DFT results

the magnesium cobalt technetium oxide MgCo2Tc2O8 (space group Imm2, orthorhombic) was studied in r2SCAN+U, where its total magnetic moment per formula unit equals 0.00 μB.

Within DFT (r2SCAN), the lithium strontium aluminum telluride Li3SrAlTe4 (space group Pnma, orthorhombic) is found to have a total magnetic moment per formula unit of 0.00 μB.

TlAlAs2O6 (space group P21, monoclinic) was studied in r2SCAN+rVV10, where its total magnetic moment per formula unit equals 0.00 μB.

intermetallic Hf2Zr (space group Pmma, orthorhombic) was studied in DFT (r2SCAN), where its total magnetic moment per formula unit equals 0.00 μB.

the vanadium chromium gallium carbide VCr3Ga2C2 (space group P3m1, trigonal) was studied in DFT (r2SCAN), where its total magnetic moment per formula unit equals 0.00 μB.

inverse spinel MgGa2O4 (space group Imma, orthorhombic) was studied in r2SCAN+U, where its total magnetic moment per formula unit equals 0.00 μB.

CoFeIn2O6 (space group P3m1) was studied in r2SCAN+U (remark: the magnetic order is undecided), where its total magnetic moment per formula unit equals 0.00 μB.

the sodium oxide Na2O2 (space group P-62m, hexagonal) was studied in r2SCAN+rVV10, where its total magnetic moment per formula unit equals 0.00 μB.

intermetallic NaLi5Sn2 (space group I41/amd, tetragonal) was studied in DFT (r2SCAN), where its total magnetic moment per formula unit equals 0.00 μB.

Within DFT (r2SCAN), Sc3Zr3TaN8 (space group P2/m) is found to have a total magnetic moment per formula unit of 0.00 μB.

GeSi3O8 (space group P3221, trigonal) was studied in hybrid DFT (HSE06), where its total magnetic moment per formula unit equals 0.00 μB.

Within DFT (r2SCAN), intermetallic FePt4Pd4 (space group I4/mmm, tetragonal) is found to have a total magnetic moment per formula unit of 6.51 μB.

Within DFT (r2SCAN), the zirconium cadmium oxide Zr3Cd2O (space group P4132, cubic) (remark: the magnetic order is undecided) is found to have a total magnetic moment per formula unit of 0.7 μB.

the zinc gallium aluminum arsenide ZnGa3Al2As6 (space group P31m, trigonal) was studied in DFT (r2SCAN), where its total magnetic moment per formula unit equals 0.00 μB.

Within hybrid DFT (HSE06), the strontium tantalum nitride Sr2TaN3 (space group C2/c, monoclinic) is found to have a total magnetic moment per formula unit of 0.00 μB.

Within r2SCAN+rVV10, Gd2Mn2I (space group Cmcm) is found to have a total magnetic moment per formula unit of 0.00 μB.

Within DFT (PBE), intermetallic TaV6Sn6 (space group P6/mmm, hexagonal) is found to have a total magnetic moment per formula unit of 0.00 μB.

Within WC, intermetallic AgIr (space group P4/mmm, tetragonal) is found to have a total magnetic moment per formula unit of 0.00 μB.

LiTa3O8 (space group C2/c) was studied in hybrid DFT (HSE06), where its total magnetic moment per formula unit equals 0.00 μB.

Within DFT (r2SCAN), the tantalum niobium tin carbide Ta12Nb12Sn7C12 (space group P-6m2, hexagonal) is found to have a total magnetic moment per formula unit of 0.00 μB.

VOF (space group P21/c) was studied in r2SCAN+U, where its total magnetic moment per formula unit equals 2.00 μB.

Within r2SCAN+U, Mg3Co2O7 (space group Cmc21) is found to have a total magnetic moment per formula unit of 2.00 μB.

ullmannite-type BiIrS was studied in DFT (r2SCAN), where its total magnetic moment per formula unit equals 0.00 μB.

Within DFT (PBE), the manganese nickel arsenide MnNiAs2 (space group P-3m1, trigonal) is found to have a total magnetic moment per formula unit of 0.00 μB.